Crystal	Symmetry	Case	Method	Remark	Result
type-II clathrate Na3Si17	-	-	DFT-r2SCAN	-	energy above the convex hull 21 meV atom⁻¹; cohesive energy 4.13 eV atom⁻¹; electronic density of states at the Fermi level N(EF) 0.28 per eV per atom; unrenormalized Sommerfeld coefficient γ0 13.2 mJ/(mol K²); D_calc 2.28 g/cm3
CrRu2Be	Fm-3m	-	PBEsol+DMFT	-	electronic specific heat coefficient Cel/T 5.756 mJ/(mol K²)
Rh2Ir	Immm	-	DFT-r2SCAN	-	lowest optical phonon frequency at Γ (imaginary shown as negative) 138.9 cm⁻¹; average linear thermal expansion coefficient at 300 K 7.405 ppm/°C; average Grüneisen parameter at 300 K 2.410; isobaric heat capacity at 300 K 74.25 J/(mol K); entropy at 298.15 K 98.07 J/(mol K)
tetragonal NiTaO4	I41md	-	r2SCAN+U	-	isochoric molar heat capacity at 50 K 14.4 J/(mol K); isochoric molar heat capacity at 100 K 42.6 J/(mol K); isochoric molar heat capacity at 200 K 88.2 J/(mol K); isochoric molar heat capacity at 298 K 112.8 J/(mol K); isochoric molar heat capacity at 600 K 138.0 J/(mol K); isochoric molar heat capacity at 1000 K 145.2 J/(mol K)
tetragonal V2NiPd5	I4/mmm	-	PBEsol+DMFT	-	electronic specific heat coefficient Cel/T 145.60 mJ/(mol K²)
rhombohedral Sr3ZnNiO6	R-3c	-	r2SCAN+U	-	isochoric molar heat capacity at 50 K 35 J/(mol K); isochoric molar heat capacity at 100 K 101 J/(mol K); isochoric molar heat capacity at 200 K 185 J/(mol K); isochoric molar heat capacity at 298 K 224 J/(mol K); isochoric molar heat capacity at 600 K 260 J/(mol K); isochoric molar heat capacity at 1000 K 268 J/(mol K)
A15 Mo3Sn	Pm-3n	-	PET-OMAD-S (machine-learned potential)	-	average linear thermal expansion coefficient at 300 K 6.685 ppm/°C; average Grüneisen parameter at 300 K 1.881; isobaric heat capacity at 300 K 94.12 J/(mol K); entropy at 298.15 K 119.04 J/(mol K)
tetragonal LiGeBO4	I-4	-	r2SCAN, harmonic	-	first phonon band gap edge ratio from r2SCAN (upper/lower, 1 when there is no gap) 1.21; ZPVE (r²SCAN) 98.5 meV atom⁻¹; r2SCAN vibrational entropy at 298 K 88.2 J/(mol K)
chalcopyrite MgSnP2	-	-	DFT-r2SCAN	-	isochoric molar heat capacity at 50 K 21.6 J/(mol K); isochoric molar heat capacity at 100 K 46.8 J/(mol K); isochoric molar heat capacity at 200 K 77.2 J/(mol K); isochoric molar heat capacity at 298 K 88.4 J/(mol K); isochoric molar heat capacity at 600 K 96.8 J/(mol K); isochoric molar heat capacity at 1000 K 98.8 J/(mol K)
tetragonal Mo2CrSi	P42/mmc	-	DFT-r2SCAN	-	energy above the convex hull 63 meV atom⁻¹; cohesive energy 5.08 eV atom⁻¹; electronic density of states at the Fermi level N(EF) 0.48 per eV per atom; unrenormalized Sommerfeld coefficient γ0 4.52 mJ/(mol K²); D_calc 8.10 g/cm3
orthorhombic Ti3O4	Pnma	-	r2SCAN+U, harmonic	-	r2SCAN+U top-to-bottom frequency ratio of the first phonon gap (1 if gapless) 1.02; zero-point energy (r2SCAN+U) 73.0 meV atom⁻¹; vibrational entropy at 298 K (r2SCAN+U) 100.8 J/(mol K); harmonic volumetric phonon heat capacity ρc_v at 298 K calculated with r²SCAN+U 3.21 MJ/(m³·K)
Ni2In-type MnPtGa	-	-	DFT-r2SCAN	-	energy above the convex hull 0.0 meV atom⁻¹; cohesive energy 4.57 eV atom⁻¹; electronic density of states at the Fermi level N(EF) 0.30 per eV per atom; unrenormalized Sommerfeld coefficient γ0 2.13 mJ/(mol K²); D_calc 11.74 g/cm3; ΔHf (incl. SOC) -0.638 eV atom⁻¹
tetragonal CaPd2Au4	I4/mmm	-	PBEsol+DMFT	-	electronic specific heat coefficient Cel/T 5.306 mJ/(mol K²)
YbCrMnP2	I-4m2	-	DFT-r2SCAN	-	energy above the convex hull 10 meV atom⁻¹; cohesive energy 3.98 eV atom⁻¹; electronic density of states at the Fermi level N(EF) 0.66 per eV per atom; unrenormalized Sommerfeld coefficient γ0 7.80 mJ/(mol K²); D_calc 6.83 g/cm3; ΔHf (incl. SOC) -0.877 eV atom⁻¹
V4Rh	C2/m	-	DFT-r2SCAN	-	energy above the convex hull 54 meV atom⁻¹; cohesive energy 5.08 eV atom⁻¹; electronic density of states at the Fermi level N(EF) 0.69 per eV per atom; unrenormalized Sommerfeld coefficient γ0 8.20 mJ/(mol K²); D_calc 7.70 g/cm3
tetragonal LiPd5Tl2	I4/mmm	-	DFT-r2SCAN	-	energy above the convex hull 12 meV atom⁻¹; cohesive energy 3.61 eV atom⁻¹; electronic density of states at the Fermi level N(EF) 0.41 per eV per atom; unrenormalized Sommerfeld coefficient γ0 7.76 mJ/(mol K²); D_calc 11.98 g/cm3; ΔHf (incl. SOC) -0.332 eV atom⁻¹
monoclinic RbKTl2O2	Cm	-	DFT-r2SCAN	-	isochoric molar heat capacity at 50 K 64.2 J/(mol K); isochoric molar heat capacity at 100 K 102.0 J/(mol K); isochoric molar heat capacity at 200 K 131.4 J/(mol K); isochoric molar heat capacity at 298 K 140.4 J/(mol K); isochoric molar heat capacity at 600 K 147.0 J/(mol K); isochoric molar heat capacity at 1000 K 148.8 J/(mol K)
tetragonal Mo4Cr	I4/m	-	DFT-r2SCAN	-	energy above the convex hull 97 meV atom⁻¹; cohesive energy 5.10 eV atom⁻¹; electronic density of states at the Fermi level N(EF) 0.40 per eV per atom; unrenormalized Sommerfeld coefficient γ0 4.70 mJ/(mol K²); D_calc 9.64 g/cm3
Pd8Au2Te	C2/m	-	PBEsol+DMFT	-	electronic specific heat coefficient Cel/T 11.07 mJ/(mol K²)
orthorhombic Ti2NbCr3Si3	Amm2	double counting: fixed, bands: r2scan, kelvin: 600	r2SCAN+DMFT at 600 K with a fixed double counting	-	magnetic-ion contribution to the states at the poorer edge of the DMFT gap (0 if there is no gap or a wide band sets it) 0.00 %; electronic heat capacity coefficient by DMFT 42.3 mJ/(mol K²)
orthorhombic Sc4InN5	Immm	-	PET-OMAD-S (machine-learned potential)	-	lowest optical phonon frequency at Γ (imaginary shown as negative) 122.6 cm⁻¹; average linear thermal expansion coefficient at 300 K 8.399 ppm/°C; average Grüneisen parameter at 300 K 1.747; isobaric heat capacity at 300 K 197.2 J/(mol K); entropy at 298.15 K 176.3 J/(mol K)
amorphous Al27.4Ca8B6.7O54.9N2.9	-	-	r2SCAN+rVV10	a learned potential made the glass	vibrational entropy (300 K) 1.74 k_B per atom; ZPVE 92.5 meV atom⁻¹
tetragonal NiMn5N5	P4/mmm	-	a learned potential, quasi-harmonic to first order, at constant pressure, without any electrons' part, on a structure that the potential relaxed and DFT didn't	-	heat capacity at constant pressure at 300 K by a learned potential 228 J/(mol K)
monazite-type CaSeO4	-	-	DFT-r2SCAN	-	vib. entropy (50 K) 9.6 J/(mol K); vib. entropy (100 K) 34.8 J/(mol K); vib. entropy (200 K) 85.2 J/(mol K); vib. entropy (298 K) 125.4 J/(mol K); vib. entropy (600 K) 212.4 J/(mol K); vib. entropy (1000 K) 283.8 J/(mol K)